Simulation summary

Compound  Space group  Functional  Result
CeS2  Fm-3m  DFT-r2SCAN  volume of the unit cell 281.5 Å³; number of atoms in the cell 12
CsK2Au3Sb2  R-3m  r2SCAN+rVV10  unit cell volume (hexagonal axes) 745.9 Å³; number of formula units Z 3; volume per atom 31.08 Å³